Crystal & Space group & System & Method & Remark & Result \\
\hline
Al$_2$Ca$_3$As$_4$ & No. 15 & vanadium substitutional on aluminum & r2SCAN with HSE06 band edges & - & PL band width W(300 K) for hole capture by the -1 state 0.32 eV \\
CrScS$_3$ & No. 148 & neutral scandium monovacancy, vs. pure elements, 30 atoms/cell & mBEEF & doubtful: it includes the strain energy of another functional's geometry & ΔE$_f$ 7.63 eV \\
Li$_2$Sr$_8$B$_{22}$O$_{43}$H$_2$ & No. 2 & - & r²SCAN & - & elastic stiffness C44 29.8 GPa; elastic stiffness C55 72.7 GPa; elastic stiffness C66 31.5 GPa; elastic stiffness C14 3.4 GPa; elastic stiffness C15 -0.5 GPa; elastic stiffness C16 -0.2 GPa \\
C9H6DyN3O7 & #2 & - & r2SCAN+rVV10 & - & d$_{NN}$(O–H) 0.98 angstrom; d$_{NN}$(N–H) 1.03 angstrom; d$_{NN}$(C–H) 1.08 angstrom; d$_{NN}$(C–O) 1.25 angstrom; d$_{NN}$(C–N) 1.31 angstrom; smallest carbon–carbon separation d$_{min}$ 1.38 angstrom \\
1L MoSe$_2$/NbN (100) & - & - & r2SCAN+rVV10 with HSE06 band edges & this method failed a lab check: a barrier's change between two contacts, against spectra & barrier height Φ$_{Bn}$ 0.340 eV; barrier height Φ$_{Bp}$ 1.46 eV \\
Au$_2$Sr$_3$Sb$_2$ & No. 12 & 121Sb Mössbauer effect & r2SCAN+rVV10 & - & δ$_{IS}$ (Sb, rel. to InSb) 0.39 mm/s; Sb Mössbauer quadrupole coupling constant e²qQ -13.17 mm/s; principal EFG component V$_{zz}$ at the Sb site 30.0 ×10²¹ V/m²; Sb-site field-gradient asymmetry parameter 0.63 \\
LiZrNiIn & P-43m & - & MACE-MPA-0 (machine-learned potential) & - & polycrystalline shear wave velocity 2.602 km s⁻¹; Debye temperature (elastic) 336.7 K \\
amorphous Ca-Zr-B-Mg alloy (20 at.% Zr, 7 at.% B and 5 at.% Mg, balance Ca) & - & - & r²SCAN & a learned potential made the glass; the alloy has partly unmixed & harmonic phonon specific heat at 500 K 0.514 J g⁻¹ K⁻¹; harmonic phonon specific heat at 600 K 0.517 J g⁻¹ K⁻¹ \\
Ag$_2$Si$_2$O$_5$ & No. 60 & p-type carriers & r2SCAN + spin-orbit coupling & - & S (900 K, doping 1e+18 cm⁻³) 809 μV K⁻¹; S (900 K, doping 1e+19 cm⁻³) 613 μV K⁻¹; S (900 K, doping 1e+20 cm⁻³) 415 μV K⁻¹; S (900 K, doping 1e+21 cm⁻³) 216 μV K⁻¹ \\
NbPSe & Immm & - & r²SCAN & - & principal EFG component V$_{zz}$ at the Nb site -7.21 ×10²¹ V/m²; Nb-site field-gradient asymmetry parameter 0.37; absolute value of eQV_zz/h at the niobium nucleus 55.8 MHz; max. NQR freq. (Nb) 9.20 MHz; principal EFG component V$_{zz}$ at the P site 8.06 ×10²¹ V/m²; P-site field-gradient asymmetry parameter 0.02 \\
Ga$_3$LaCaS$_7$ & No. 4 & - & r2SCAN with HSE06 band edges & - & p-type doping limit above the VBM 1.44 eV; n-type pinning energy below the conduction band minimum 0.98 eV \\
AlPtBiO$_6$ & No. 163 & 300 K & r²SCAN & - & 100 × F$_{cubic}$/F$_{harmonic}$ at classical thermal displacements 14; Γ$_{4ph}$ as a percentage of Γ$_{total}$ for heat-carrying phonons 2; percent of lattice heat conduction due to interband phonon tunneling 2 \\
Al$_2$Ta & No. 141 & - & r²SCAN & - & mean formation energy of a set of vacancies 0.99 eV \\
junction between β-Al$_{1.5}$In$_{0.25}$Ga$_{0.25}$O$_3$ and β-(Al$_x$Ga$_{1-x}$)$_2$O$_3$ (x = 0.25), (001) orientation, at the in-plane lattice constant of β-Ga$_2$O$_3$ & - & - & a dielectric-dependent hybrid + spin-orbit coupling & - & barrier height for electrons going from β-Al$_{1.5}$In$_{0.25}$Ga$_{0.25}$O$_3$ to β-Al$_{0.5}$Ga$_{1.5}$O$_3$ -0.520 eV; calculated energy gap of β-Al$_{1.5}$In$_{0.25}$Ga$_{0.25}$O$_3$ 6.210 eV; calculated energy gap of β-Al$_{0.5}$Ga$_{1.5}$O$_3$ 5.391 eV \\
SnLiKS$_2$ & No. 12 & - & r2SCAN+rVV10 & - & exfoliation energy per unit area 18.7 meV/Å^2; E$_{exfoliation}$ 65 meV/atom; monolayer ionization energy 5.05 eV \\
W$_2$VTa & No. 225 & - & r²SCAN & - & number of 5d electrons per tantalum atom in filled states 4.1; centroid of the occupied Ta 5d PDOS (E$_F$ = 0) -2.24 eV; number of 3d electrons per vanadium atom in filled states 3.9; centroid of the occupied V 3d PDOS (E$_F$ = 0) -1.49 eV; number of 5d electrons per tungsten atom in filled states 5.0; centroid of the occupied W 5d PDOS (E$_F$ = 0) -2.10 eV \\